Simulation summary

Calculations on monoclinic K<sub>3</sub>LaPu<sub>2</sub>S<sub>6</sub> (space group C2/m) with r²SCAN+rVV10 yield a DOS effective mass m<sub>d</sub>* of the conduction band of 7.8 m0, a conduction band effective density of states N<sub>c</sub> at 300 K of 5.5e+20 per cm³, an energy separation to the next conduction band of the same spin of 0.02 eV, an energy offset to the CBM of the other spin channel of 0.81 eV, a hole effective mass m<sub>p</sub>* of 8.6 m0 and a hole DOS effective mass of 3.8 m0.